Computed values

With DFT-r2SCAN, we obtain for Nb2B (space group P-3m1) a magnetic moment of 0.00 μB/formula unit.